Calculated properties

Rb2MoBr5Cl (Fmm2) / r²SCAN+U+rVV10 shifted to the HSE06 gap / calculated offset of the absorption onset above the band gap: 0.19 eV / threshold energy for direct absorption of 10 per micrometer: 3.84 eV / direct optical absorption coefficient α at λ = 589 nm: 6.4 per μm / theoretical maximum power conversion efficiency of a 0.5 μm thick solar cell from direct absorption: 27.9 %